- ordered In0.25Al0.75Sb0.5As0.5 in R3m, on the lattice of InGa3Sb2As2: DFT (r2SCAN) min. optical phonon freq. at Γ (imag. as negative) 40.39 cm⁻¹
- ZnSbP in I2_12_12_1, on the lattice of ZnAsP: DFT (r2SCAN) min. optical phonon freq. at Γ (imag. as negative) 70.72 cm⁻¹
- In2Ga2Al3P7 in R3m: PET-OMat-S (machine-learned potential) min. optical phonon freq. at Γ (imag. as negative) 38.99 cm⁻¹, orientation-averaged phonon thermal conductivity at room temperature 27.38 W/mK, 300 K lattice thermal conductivity (LTC) transverse to the c axis 33.71 W/mK, lattice thermal conductivity parallel to c (300 K) 14.72 W/mK, mean phonon thermal conductivity κph at room temperature, excluding phonon-isotope scattering 27.84 W/mK
- ordered PtTe0.25S0.75 in Pm: r2SCAN+rVV10 min. optical phonon freq. at Γ (imag. as negative) 39.73 cm⁻¹